Simulation summary

- PtSiS (space group P21/c): G0W0 from r2SCAN minimum direct gap minus fundamental gap from G0W0 on top of r2SCAN 0.45 eV